monoclinic SnY₄PSe₂ in No. 10 by r2SCAN+rVV10 -> energy above hull (E_hull) 44 meV/atom, E_coh 5.47 eV/atom, density of states at the Fermi energy 0.25 per eV per atom, unenhanced Sommerfeld coefficient γ 4.72 mJ/(mol K²), crystallographic density Dx 5.48 g/cm^3, formation energy per atom including spin-orbit coupling -1.745 eV/atom
tetragonal SnCuNb₂ in No. 123 by r2SCAN meta-GGA -> energy above hull (E_hull) 67 meV/atom, E_coh 5.09 eV/atom, density of states at the Fermi energy 0.42 per eV per atom, unenhanced Sommerfeld coefficient γ 3.92 mJ/(mol K²), crystallographic density Dx 8.91 g/cm^3, formation energy per atom including spin-orbit coupling -0.089 eV/atom
hexagonal Co₂₁Nd₅B₄ in No. 191 by r2SCAN meta-GGA -> energy above hull (E_hull) 70 meV/atom, density of states at the Fermi energy 0.75 per eV per atom, unenhanced Sommerfeld coefficient γ 52.8 mJ/(mol K²), crystallographic density Dx 8.49 g/cm^3, total magnetic moment μ_tot excluding 4f electrons 25.50 μB per formula unit
rhombohedral AmYN₂ in No. 166 by r2SCAN meta-GGA -> energy above hull (E_hull) 29 meV/atom, E_coh 5.60 eV/atom, density of states at the Fermi energy 0.49 per eV per atom, unenhanced Sommerfeld coefficient γ 4.60 mJ/(mol K²), crystallographic density Dx 9.89 g/cm^3, formation energy per atom including spin-orbit coupling -1.658 eV/atom